[SevenNet-l3i5 (machine-learned potential)] Na2BeO2 (I4/mmm, tetragonal) (remark: without LO-TO splitting): highest Γ-point phonon frequency = 1479 cm-1
[PET-OMAD-S (machine-learned potential)] L12 YPt3 (remark: without LO-TO splitting): highest Γ-point phonon frequency = 200 cm-1
[DFT (PBEsol)] Cd3STe2 (I-4m2, tetragonal) (remark: without LO-TO splitting): highest Γ-point phonon frequency = 235 cm-1
[DFT (PBEsol)] HgZnP (F-43m, cubic) (remark: without LO-TO splitting): highest Γ-point phonon frequency = 128 cm-1